* Sr3CaS4 (P4/mmm): PBEsol unit cell volume 205.8 Å³, number of atoms in the cell 8
* Eu2O2I (I4/mmm): r²SCAN unit cell volume 227.5 Å³, number of formula units Z 2, volume per atom 22.75 Å³
* GaIn3O6 (R3): PBE unit cell volume (hexagonal axes) 371.0 Å³, number of formula units Z 3, volume per atom 12.37 Å³
* AlGaTe2 (R3m): r²SCAN cell volume V (hexagonal axes) 386.8 Å³, number of atoms in the cell 12, volume per atom 32.23 Å³
* ThTiF8 (Amm2): r2SCAN+rVV10 cell volume (40 atoms) 620.4 Å³
* LiZn5 (Cmmm): r²SCAN unit-cell volume 169.2 Å³, number of atoms in the cell 12
* H4Si3O4 (I-42d): r2SCAN+D4 unit cell volume (Z = 4) 650.3 Å³
* Al5Cu2Ru3 (P4/mmm): PBEsol cell volume V 131.0 Å³, number of atoms in the cell 10
* Pd2Co7 (P-62m): PET-OMat-S (machine-learned potential) unit cell volume (Z = 1) 109.1 Å³, volume per atom 12.12 Å³
* Pb8Bi9Te9 (Imm2): r2SCAN+rVV10 volume of the conventional unit cell 1790 Å³, number of formula units Z 2
* zirconium monoarsenide (R3m): LDA volume of the unit cell (hexagonal axes) 234.8 Å³, number of atoms in the cell 12
* NiTi3Si3 (C2/m): r²SCAN unit cell volume 395.6 Å³, number of atoms in the cell 28, volume per atom 14.13 Å³
* InGaB2N4 (I-42m): PET-OMat-S (machine-learned potential) cell volume 150.2 Å³, number of formula units Z 2, volume per atom 9.389 Å³
* rutile tin dioxide (P4_2/mnm): PBEsol cell volume V 73.11 Å³, number of formula units Z 2
* Ag2Se3 (R-3m): HSE06+D3(BJ) cell volume (hexagonal axes) 293.1 Å³, number of formula units Z 3, volume per atom 19.54 Å³
* ZnCd2SeTe2 (Imm2): Stillinger-Weber (force field) unit cell volume (12 atoms) 359.1 Å³, volume per atom 29.93 Å³
* SnCoZn2 (P6_3/mmc): MACE-MPA-0 (machine-learned potential) unit cell volume 125.3 Å³, number of atoms in the cell 8, volume per atom 15.66 Å³
* SnNiCu2 (Pmmn): PBEsol cell volume (Z = 2) 106.1 Å³
* ZnRhTm (Pnma): r²SCAN unit cell volume (Z = 4) 215.3 Å³, volume per atom 17.94 Å³
* CNb2 (P-3m1): r²SCAN unit-cell volume (Z = 1) 42.36 Å³
* Si2CGe (P3m1): r²SCAN conventional cell volume (Z = 1) 60.84 Å³
* Al5Co3Ru2 (P4/mmm): r²SCAN unit cell volume (10 atoms) 121.4 Å³, volume per atom 12.14 Å³
* Nb3WOs (R-3m): r²SCAN unit cell volume (hexagonal axes, Z = 6) 498.6 Å³, volume per atom 16.62 Å³
* Ca2TlLiCl6 (R3): r2SCAN+rVV10 volume of the conventional unit cell (hexagonal axes) 799.2 Å³, number of formula units Z 3
* CdCs2ClF3 (Immm): PBE unit cell volume 365.4 Å³, number of formula units Z 2
* AuPO4 (C2/c): rVV10 (remark: doubtful: it relaxed to a cell whose proportions differ from the given one's by over 8%) unit cell volume (Z = 4) 338.7 Å³, volume per atom 14.11 Å³
* Y3RhAl3Sn2 (P-62m): SevenNet-0 (machine-learned potential) unit-cell volume 198.4 Å³, number of formula units Z 1
* Au4Sr4As3P (Imm2): MACE-MPA-0 (machine-learned potential) unit-cell volume (24 atoms) 635.8 Å³, volume per atom 26.49 Å³
* Hg9Te5 (P3m1): r²SCAN volume of the conventional unit cell (Z = 1) 468.4 Å³, volume per atom 33.46 Å³
* TlH (Fm-3m): PBE volume of the conventional unit cell 152.5 Å³, number of atoms in the cell 8
* zinc thioaluminate (R3m): r²SCAN cell volume (hexagonal axes) 414.1 Å³, number of formula units Z 3
* W2SSe3 (Pmn21): optB88-vdW cell volume (12 atoms) 249.8 Å³